Ni2SiO4 spinel was studied in HSE06, on the structure from r2SCAN+U, of the electrons alone, at long wavelengths, where its birefringence equals 0.000 and its refractive index equals 1.950. Experiment gives Ni2SiO4 (orthorhombic, Pnma) a refractive index of 2.019 (at 589 nm, greatest principal value).
Within r2SCANh, of the electrons alone, at long wavelengths, Li3Ta3OS2F12 [Cmcm] is found to have a birefringence of 0.169 and a refractive index of 1.509.
GaVO4 [P212121] was studied in r2SCAN, of the electrons alone, at long wavelengths, where its birefringence equals 0.080 and its refractive index equals 1.741.
Sc2W3O12 [Pbcn] was studied in r2SCANh, of the electrons alone, at long wavelengths, where its birefringence equals 0.026 and its refractive index equals 1.699.
Within HSEsol, of the electrons alone, at long wavelengths, ordered Mg0.125Cd0.875Te [F-43m] is found to have a birefringence of 0.000 and a refractive index of 2.621.
BiSbB6O12 [P2] was studied in r2SCANh, of the electrons alone, at long wavelengths, where its birefringence equals 0.170 and its refractive index equals 1.787.
GdAgTe2 [P-421m] was studied in PBEsol, on the structure from r2SCAN, of the electrons alone, at long wavelengths, where its birefringence equals 0.150 and its refractive index equals 3.531.
Ca4MnTe5 [I-4] was studied in HSE06, on the structure from r2SCAN+rVV10, of the electrons alone, at long wavelengths, where its birefringence equals 0.001 and its refractive index equals 2.050.
Within HSE06, of the electrons alone, at long wavelengths, winstanleyite (TiTe3O8) is found to have a birefringence of 0.000 and a refractive index of 2.129. Experimentally, it has a refractive index of 2.34 (winstanleyite, at 589 nm).
NdNbO4 [I41/amd] was studied in r2SCANh, of the electrons alone, at long wavelengths, where its birefringence equals 0.153 and its refractive index equals 1.895.